DFT results

* Cs2NbF6 (cesium niobium fluoride) [C2/m, no. 12]: GGA-PBE conventional cell volume 373.9 Å³, number of atoms in the cell 18